First-principles data

Compound  Space group  Functional  ρ [g/cm^3]  Crystal binding energy relative to isolated atoms [eV per atom]
triclinic Cd2(HCO2)3(OH)  P1  r²SCAN  3.35  4.44